Calculated properties

Formula	Symmetry	Method	Result
La2Cu3AlSn4	P-4m2	PET-OMAD-S (machine-learned potential)	volume of the conventional unit cell 214.1 Å³; number of formula units Z 1; volume per atom 21.41 Å³
Fe3Cu5	P4/mmm	r2SCAN meta-GGA	volume of the conventional unit cell 93.60 Å³; number of formula units Z 1; volume per atom 11.70 Å³
KNaVF6	F-43m	GGA-PBEsol	volume of the conventional unit cell 553.7 Å³; number of atoms in the cell 36
orthorhombic Au$_{7}$AgPdSn$_{3}$	Imm2, No. 44	PET-OMat-S (machine-learned potential)	volume of the conventional unit cell 460.3 Å³; number of formula units Z 2